Calculated properties

formula, space group, theory, remark, total magnetic moment [μB per formula unit]
K2Sn2O3, P4_2/nnm, r2SCAN+rVV10, -, 0.00
NiTa2O6, P-1, vdW-DF-C09, -, 2.00
Zr3Ge, P4_2/n, LDA, -, 0.00
Ba2CoTaO6, I4/mmm, r2SCAN+U, -, 0.00
TiNbSbO6, Pna21, r2SCAN, -, 0.00
rock-salt VO, Fm-3m, optB86b-vdW, in its own antiferromagnetic order, 0.00
W2Si, P4/mmm, r2SCAN, -, 0.00
Gd2Si2O7, C2/m, BEEF-vdW, other calculations of this phase find no net moment, 14.00